Calculated properties

compound & symmetry & theory & result \\
\hline
Co$_2$Sc$_2$Zr$_3$ & C2/m & DFT-r2SCAN & net moment 0.00 μB per formula unit \\
AgMg3Fe2O4(BO3)2 & Pbam & r2SCAN+U & net magnetic moment 0.00 μB/formula unit \\
Rb7Cu5Nb4O4Te12 & P42/mcm & DFT-r2SCAN & total magnetic moment 0.00 μB per formula unit \\
C$_{16}$CrHf$_{12}$Zr$_3$ & Im$\bar{3}$m & DFT-r2SCAN & magnetic moment per formula unit 0.00 μB \\
Sn3AsTe2 & P-3m1 & r2SCAN+rVV10 & total spin moment 0.00 μB/formula unit \\
In4SiO8 & C2/m & DFT-r2SCAN & net moment 0.00 μB/formula unit \\
ClGa$_2$HP$_2$ & Pmn2$_1$ & r2SCAN+rVV10 & magnetic moment 0.00 μB per formula unit \\
Ba$_2$Ca$_{13}$In$_3$Pt$_6$ & C2/m & DFT-r2SCAN & total spin moment per formula unit 0.00 μB \\
CaCd$_2$Si$_2$ & I4/mmm & DFT-r2SCAN & net magnetic moment 0.00 μB/formula unit \\
MgNi$_2$Sc$_6$ & Immm & DFT-r2SCAN & magnetic moment 0.00 μB per formula unit \\
Al$_4$Ba & Cmcm & DFT-r2SCAN & total spin moment per formula unit 0.00 μB \\
GaN$_6$Nb$_3$ & P$\bar{3}$m1 & DFT-r2SCAN & net magnetic moment 0.00 μB/formula unit \\